Simulation summary

Q: What does r2SCAN+rVV10 with HSE06 band edges give for interstitial Se in Cd4TeSe3 (P-43m) (in the growth that favours it most)?
A: The defect formation energy at the valence band maximum (q = +3) is 2.23 eV, the defect formation energy at the valence band maximum (q = +2) is 1.37 eV, the defect formation energy at the valence band maximum (q = +1) is 1.45 eV, the defect formation energy at the valence band maximum (q = 0) is 1.65 eV and the defect formation energy at the valence band maximum (q = -1) is 3.90 eV.

Task: estimate the r2SCAN with spin–orbit coupling result for conduction electrons in Ca1 O6 Sn1 Te1 (P312).
Answer: highest power factor normalised by the relaxation time at 300 K 2.7 ×10¹⁰ W/(m K² s), highest power factor normalised by the relaxation time at 600 K 7.4 ×10¹⁰ W/(m K² s) and highest power factor normalised by the relaxation time at 900 K 13 ×10¹⁰ W/(m K² s)

Task: estimate the r2SCAN+U result for ludlamite (Fe$_3$(PO$_4$)$_2$·4H$_2$O).
Answer: bulk-to-shear modulus ratio 2.17, longitudinal wave velocity 6.03 km/s, shear wave velocity 3.22 km/s, mean sound velocity v$_m$ 3.60 km/s, Debye temperature 515 K and minimum lattice thermal conductivity 1.6 W/m-K

Q: What does r²SCAN give for Bi4Ti3O12 (Cc)?
A: The high-frequency relative permittivity is 6.25, the phonon contribution to the static permittivity is 89.2, the real part of the refractive index is 2.50, the birefringence is 0.094, the R (below E$_g$) is 0.184 and the optical polarizability is 37.1 Å³ per formula unit.
Measurements on Bi4Ti3O12 (phase not stated) find a refractive index of 2.59 (single crystal).